DFT results

Li3FeN2 (Ibam) by DFT-r2SCAN => mean Bader charge (Li) 0.86 e, mean Bader charge (Fe) 1.14 e, mean Bader charge (N) -1.86 e
SrSb2F12 (P-1), F vacancy, lattice site 2i, frac. coords [0.44, 0.79, 0.09] by r2SCAN+rVV10 with HSE06 band edges (remark: further charges may be stable) => zero phonon line (hole capture at charge 0) 5.12 eV, relaxation energy (hole capture at charge 0) 1.63 eV, mean phonon energy (hole capture at charge 0) 58 meV, lower bound on the Huang Rhys factor (hole capture at charge 0) 28.1, classical barrier to nonradiative capture (hole capture at charge 0) 1.88 eV, emission peak if radiative (hole capture at charge 0) 3.49 eV
YCuSe2 (P2/m) by DFT-PBEsol => bulk modulus 62 GPa
TiHf2NbO8 (C222) by DFT (LDA) => magnetic moment 0.04 μB/atom
PbNi2Sn2O7 (I4/mmm) by DFT-r2SCAN (remark: not the ground state) => lowest optical phonon at the zone centre (negative if imaginary) -70.44 cm⁻¹
Ag4SeF (P21/m) by DFT-r2SCAN => absorption of a small sphere in water (400 to 700 nm) 15 μm²/μm³, absorption of a small sphere in water (700 to 1350 nm) 6.7 μm²/μm³
Ag2TeS2 (C2/m), (11-2) surface by r2SCAN+rVV10 => surface energy 0.29 J/m2
La2Ni2AsP (P-6m2) by DFT-r2SCAN => interband ε2 (3 eV) 9.1, interband ε2 (5 eV) 7.0
PtSe (P42/mmc) by DFT (LDA) => density of states within about 0.2 eV of the Fermi level 0.118 states/eV per atom, mean Fermi velocity 2.195 10⁵ m/s
AlCrRhO6 (P42nm), at T = 600 K by DFT-r2SCAN => frequency below which heat is carried in 100 nm grains (50%) 123 cm-1, frequency below which heat is carried in 100 nm grains (90%) 293 cm-1
HgIn(10-14)/hexagonal gallium nitride (10-10) by r2SCAN+rVV10 => shortest distance across 2.21 Å, interface dipole -0.359 eV
perovskite YGaO3 (Pnma), Y antisite on the Ga site by r2SCAN with HSE06 band edges => unpaired electrons (charge +1) 1, unpaired electrons (charge 0) 0.00
Tl2Ag2HfTe4 (P42/mcm) by r2SCAN+rVV10 (remark: with spin-orbit coupling) => energy above competing phases 51 meV/atom
c-BN, S-S pair (S_N–S_N) by DFT-r2SCAN => metastable transition level above valence band (+2/+1) 4.49 eV, metastable transition level above valence band (+1/0) 4.58 eV
Rb2Ga(IO3)6 (R-3) by DFT-HSE06 => calculated band gap 0.00 eV
magnesium germanium phosphide (001)/magnesium germanium arsenide (001), lattice match 4 by r2SCAN+rVV10 => work of separation 2.49 J/m², shortest distance across 2.34 Å